First-principles data

r²SCAN gives cubic Nb₄Ni₂N [Fd-3m] a conventional cell volume of 1556 Å³ and a number of atoms in the cell of 112.
r²SCAN+rVV10 predicts that orthorhombic technetium(III) bromide [Pmmn] has a conventional cell volume of 436.5 Å³ and a number of atoms in the cell of 16.
r²SCAN gives orthorhombic K₂Cu₂TiSe₄ [C222] a conventional cell volume of 441.3 Å³ and a number of formula units Z of 2.
DFT-LDA gives tetragonal ordered Sn₀.₁Si₀.₉ [I-4] a conventional cell volume of 412.8 Å³ and a number of atoms in the cell of 20.
MACE-MPA-0 (machine-learned potential) predicts that PdPt3Se8 [R-3] has a conventional cell volume (hexagonal axes, Z = 3) of 720.8 Å³.
vdW-DF-cx gives rhombohedral Rb₄HgP₂ [R-3m] a conventional cell volume (hexagonal axes) of 788.8 Å³ and a number of formula units Z of 3.
r²SCAN predicts that α-PbO2-type tin(IV) oxide [Pbcn] has a conventional cell volume of 142.3 Å³ and a number of atoms in the cell of 12.
GGA-PBEsol gives tetragonal Ac₄Cu₄O₄Se₃S [I4mm] a conventional cell volume of 588.9 Å³ and a number of formula units Z of 2.